DFT (r2SCAN) run on Zn4B6O12S (I-43m) finished: dω/dP of the highest-frequency phonon = 5.3 cm-1/GPa, γi of the highest-frequency mode = 0.94, minimum mode Grüneisen parameter γ_min (ω ≥ 50 cm-1) = -0.54, bulk modulus B = 192 GPa
DFT (r2SCAN) run on BaBe2Si2O7 (Pmn2_1) finished: dω/dP of the highest-frequency phonon = 5.0 cm-1/GPa, γi of the highest-frequency mode = 0.44, minimum mode Grüneisen parameter γ_min (ω ≥ 50 cm-1) = 0.15, bulk modulus B = 93 GPa
r2SCAN+U run on beta-CrPO4 finished: dω/dP of the highest-frequency phonon = 3.2 cm-1/GPa, γi of the highest-frequency mode = 0.33, minimum mode Grüneisen parameter γ_min (ω ≥ 50 cm-1) = 0.21, bulk modulus B = 125 GPa
DFT (r2SCAN) run on trigonal Rb2GeF6 finished: dω/dP of the highest-frequency phonon = 5.5 cm-1/GPa, γi of the highest-frequency mode = 0.27, minimum mode Grüneisen parameter γ_min (ω ≥ 50 cm-1) = -0.12, bulk modulus B = 30 GPa
DFT (r2SCAN) run on Y2O2(CN2) (P-3m1) finished: dω/dP of the highest-frequency phonon = 6.8 cm-1/GPa, γi of the highest-frequency mode = 0.41, minimum mode Grüneisen parameter γ_min (ω ≥ 50 cm-1) = -0.3, bulk modulus B = 129 GPa
r2SCAN+rVV10 run on Ge2SeS (P21/m) finished: dω/dP of the highest-frequency phonon = 0.9 cm-1/GPa, γi of the highest-frequency mode = 0.08, minimum mode Grüneisen parameter γ_min (ω ≥ 50 cm-1) = -0.3, bulk modulus B = 26 GPa
DFT (r2SCAN) run on LiRuIn2 (Fm-3m) finished: dω/dP of the highest-frequency phonon = 4.9 cm-1/GPa, γi of the highest-frequency mode = 1.54, minimum mode Grüneisen parameter γ_min (ω ≥ 50 cm-1) = 1.54, bulk modulus B = 107 GPa
r2SCAN+rVV10 run on Cd2TeSe (I-42d) finished: dω/dP of the highest-frequency phonon = 7.4 cm-1/GPa, γi of the highest-frequency mode = 1.92, minimum mode Grüneisen parameter γ_min (ω ≥ 50 cm-1) = -1.3, bulk modulus B = 48 GPa